DFT results

Crystal & Symmetry & Case & Functional & Result \\
\hline
RuCuO$_{4}$ & Pnc2 & - & r2SCAN+U & energy above hull 54 meV/atom; states at Fermi level 0.37 per eV per atom; unenhanced Sommerfeld coefficient 5.22 mJ/(mol K²); density 6.25 g/cm³ \\
Zr$_{2}$Y & Cmcm & - & DFT (r2SCAN) & energy above hull 72 meV/atom; cohesive energy 5.09 eV/atom; states at Fermi level 0.94 per eV per atom; unenhanced Sommerfeld coefficient 6.63 mJ/(mol K²); density 5.73 g/cm³ \\
Nb2CSe2 & R-3m & - & PBEsol+DMFT & electronic heat capacity coefficient γ 2.830 mJ/(mol K²) \\
Sn$_{13}$Ga$_{10}$Sr$_{4}$ & I$\bar{4}$3m & element: Sr & a learned potential, harmonic, on a structure that the potential relaxed and DFT didn't & ratio of the lowest phonon gap's upper edge to its lower (1 if there is no gap) by a learned potential 1.05; zero-point energy by a learned potential 21.5 meV per atom; vibrational entropy at 298 K by a learned potential 1223 J/(mol K); mean frequency of Sr's vibrations by a learned potential 45 cm⁻¹; root-mean-square displacement of Sr along one axis at 298 K by a learned potential 0.259 Å \\
Np$_{2}$PaTl$_{3}$S$_{6}$ & C2/m & - & r2SCAN+rVV10 & energy above hull 90 meV/atom; cohesive energy 4.93 eV/atom; states at Fermi level 0.52 per eV per atom; unenhanced Sommerfeld coefficient 14.9 mJ/(mol K²); density 7.77 g/cm³; formation energy with spin-orbit coupling -1.324 eV/atom \\
La5Mn2B6 & R-3m & - & DFT (r2SCAN) & energy above hull 16 meV/atom; cohesive energy 5.23 eV/atom; states at Fermi level 0.57 per eV per atom; unenhanced Sommerfeld coefficient 17.6 mJ/(mol K²); density 6.22 g/cm³ \\
Ga$_{2}$ZnRuSc$_{4}$ & R$\bar{3}$m & - & PBEsol+DMFT & electronic heat capacity coefficient γ 10.232 mJ/(mol K²) \\
AlZnCu$_{2}$Sc$_{4}$ & R$\bar{3}$m & - & DFT (r2SCAN) & energy above hull 25 meV/atom; cohesive energy 3.96 eV/atom; states at Fermi level 0.70 per eV per atom; unenhanced Sommerfeld coefficient 13.20 mJ/(mol K²); density 4.59 g/cm³ \\